Computed values

InGaAlSb3 (space group Imm2); r2SCAN+rVV10; total magnetic moment per formula unit 0.00 μB
ZrNbAs (space group No. 129); DFT (r2SCAN); total magnetic moment per formula unit 0.00 μB
Cs<sub>2</sub>LiGaAs<sub>2</sub> (space group No. 25); DFT (r2SCAN); total magnetic moment per formula unit 0.00 μB
ZrTaS<sub>4</sub> (space group No. 10); optB86b-vdW; total magnetic moment per formula unit 0.00 μB
MnPdPtO6 (space group P-31c); hybrid DFT (HSE06) (remark: other calculations of this phase find no net moment); total magnetic moment per formula unit 3.00 μB
scheelite-type CaMoO4 (space group I41/a); DFT (r2SCAN); total magnetic moment per formula unit 0.00 μB
Sc<sub>10</sub>Sn<sub>3</sub>Sb<sub>3</sub> (space group No. 189); DFT (r2SCAN); total magnetic moment per formula unit 0.00 μB
SnPO<sub>3</sub>F (space group No. 14); HSE06+D3; total magnetic moment per formula unit 0.00 μB
α-Cr<sub>2</sub>O<sub>3</sub>; AM05 (remark: in its own antiferromagnetic order); total magnetic moment per formula unit 0.00 μB
Nb<sub>2</sub>MnFeIr<sub>2</sub>Al<sub>2</sub> (space group No. 115); hybrid DFT (HSE06) (remark: another spin order may be lower); total magnetic moment per formula unit 1.00 μB
La<sub>3</sub>ZrN<sub>4</sub> (space group No. 194); DFT (r2SCAN); total magnetic moment per formula unit 0.00 μB
Cs<sub>2</sub>KBiBr<sub>6</sub> (space group No. 12); r2SCAN+rVV10; total magnetic moment per formula unit 0.00 μB
Fe<sub>2</sub>SeTe (space group No. 187); DFT (LDA) (remark: another spin order may be lower); total magnetic moment per formula unit 2.86 μB
NaPH2 (space group C2/c); r2SCAN+rVV10; total magnetic moment per formula unit 0.00 μB
MoCr (space group No. 221); DFT (r2SCAN); total magnetic moment per formula unit 0.21 μB
Cs<sub>2</sub>S<sub>3</sub> (space group No. 36); hybrid DFT (HSE06); total magnetic moment per formula unit 0.00 μB
ZnGa2SiN4 (space group P3m1); DFT (r2SCAN); total magnetic moment per formula unit 0.00 μB
L12 Fe<sub>3</sub>Ni; DFT (r2SCAN); total magnetic moment per formula unit 9.13 μB
D019 Fe3Sn (space group P63/mmc); HSE12; total magnetic moment per formula unit 8.94 μB
CaCoSb<sub>2</sub> (space group No. 129); hybrid DFT (HSE06) (remark: another spin order may be lower); total magnetic moment per formula unit 1.82 μB
WCo<sub>2</sub> (space group No. 139); PW91 (remark: doubtful; other calculations of this phase find no net moment); total magnetic moment per formula unit 0.59 μB
C40 TaSi2 (space group P6422); r2SCAN+rVV10; total magnetic moment per formula unit 0.00 μB
orthorhombic MgSiO<sub>3</sub> perovskite; DFT (r2SCAN); total magnetic moment per formula unit 0.00 μB
Cs<sub>5</sub>Fe<sub>2</sub>MnO<sub>6</sub> (space group No. 122); PBE+U (remark: another spin order may be lower); total magnetic moment per formula unit 12.00 μB